Simulation summary

SevenNet-0 (machine-learned potential) run on Si2GeSn (space group Ama2) finished: conventional cell volume (16 atoms) = 388.7 Å³
SOGGA run on Zn3RuOs2F18 (space group No. 143) finished: volume of the unit cell (24 atoms) = 312.3 Å³, volume per atom = 13.01 Å³
r²SCAN run on K3InF6 (space group No. 14) finished: unit-cell volume = 352.6 Å³, number of formula units Z = 2, volume per atom = 17.63 Å³
r²SCAN run on Ba5Nb2O9(O2) (space group No. 15) finished: cell volume (Z = 4) = 1167 Å³
GGA-PBEsol run on Cd2Zn2SeTe3 (space group No. 156) finished: cell volume = 236.1 Å³, number of formula units Z = 1
r²SCAN run on LaSc3N4 (space group No. 123) finished: unit cell volume (8 atoms) = 108.0 Å³
GGA-PBEsol run on AgSn2InTe4 (space group No. 10) finished: conventional cell volume (Z = 1) = 226.6 Å³, volume per atom = 28.33 Å³
r²SCAN run on LaCeCd2As2O2 (space group No. 99) finished: volume of the conventional unit cell = 164.0 Å³, number of formula units Z = 1
r²SCAN run on Hf2GeSiO8 (space group No. 12) finished: unit-cell volume = 252.9 Å³, number of formula units Z = 2, volume per atom = 10.54 Å³
PET-OMat-S (machine-learned potential) run on Fe3Ni2Pd3 (space group No. 65) finished: volume of the unit cell = 208.5 Å³, number of formula units Z = 2, volume per atom = 13.03 Å³
r²SCAN run on RbNaCuF6 (space group No. 46) finished: conventional cell volume (Z = 4) = 532.8 Å³
rVV10 run on NbMoW2Se8 (space group No. 25) finished: unit cell volume (Z = 1) = 260.0 Å³
r2SCAN+rVV10 run on Ba10ThTe24 (space group No. 89) finished: volume of the unit cell (Z = 1) = 1347 Å³
r2SCAN+rVV10 run on CsBi2O3I (space group No. 160) finished: volume of the unit cell (hexagonal axes, 21 atoms) = 615.7 Å³, volume per atom = 29.32 Å³
r²SCAN run on TlInSe2 (thallium indium diselenide) (space group No. 194) finished: unit cell volume = 217.7 Å³, number of formula units Z = 2, volume per atom = 27.21 Å³
WC run on magnesite (magnesium carbonate) (space group No. 167) finished: unit-cell volume (hexagonal axes) = 281.6 Å³, number of formula units Z = 6, volume per atom = 9.387 Å³
r²SCAN run on Ni2CuTi (space group No. 139) finished: cell volume V = 94.13 Å³, number of atoms in the cell = 8
GGA-PBEsol run on V2MoSi2 (space group No. 127) finished: cell volume (Z = 2) = 132.2 Å³
r²SCAN run on CeNH (space group R-3m) finished: cell volume (hexagonal axes) = 249.1 Å³, number of formula units Z = 6
LDA run on TaTiSi2 (space group Cmmm) finished: cell volume V (8 atoms) = 116.8 Å³
PBE+D3(BJ) run on Li2Ga2SSe3 (space group No. 156) finished: unit cell volume (8 atoms) = 155.7 Å³
r2SCAN+rVV10 run on LaTa3W3MoS14 (space group No. 174) finished: volume of the unit cell (Z = 1) = 453.9 Å³, volume per atom = 20.63 Å³
BLYP run on K2TiRuC6 (space group Fm-3m) finished: volume of the unit cell (40 atoms) = 592.3 Å³
MACE-MPA-0 (machine-learned potential) run on ScLuO3 (space group No. 164) finished: unit-cell volume (10 atoms) = 119.4 Å³
LDA run on CuSbBr4 (space group No. 10) finished: unit cell volume (6 atoms) = 157.4 Å³
HSE06 run on Sc2Ti2O7 (space group C2/m) finished: volume of the conventional unit cell = 286.7 Å³, number of formula units Z = 2
PET-OMat-S (machine-learned potential) run on LaScZnIn (space group P42/mmc) finished: volume of the unit cell (8 atoms) = 203.9 Å³
r²SCAN run on stannite-type Cu2HgSiTe4 finished: cell volume (Z = 2) = 447.5 Å³, volume per atom = 27.97 Å³
GGA-PBE run on Sr2MgBiO6 (space group No. 225) finished: unit-cell volume (40 atoms) = 563.6 Å³, volume per atom = 14.09 Å³
mBEEF run on Sr2HfTiO6 (space group No. 123) finished: cell volume V = 129.7 Å³, number of atoms in the cell = 10, volume per atom = 12.97 Å³
r²SCAN run on Zr6W (space group No. 148) finished: unit cell volume (hexagonal axes) = 462.0 Å³, number of atoms in the cell = 21
r2SCAN+rVV10 run on cubic K2Sn2O3 finished: unit-cell volume = 566.7 Å³, number of atoms in the cell = 28